formula, theory, rms displacement of F along one axis at 0 K [pm], rms displacement of F along one axis at 300 K [pm], rms displacement of Mg along one axis at 0 K [pm], rms displacement of Mg along one axis at 300 K [pm], rms displacement of Rb along one axis at 0 K [pm], rms displacement of Rb along one axis at 300 K [pm]
cubic perovskite MgRbF3, DFT (r2SCAN), 6.2, 9.5, 5.0, 7.6, 4.4, 9.3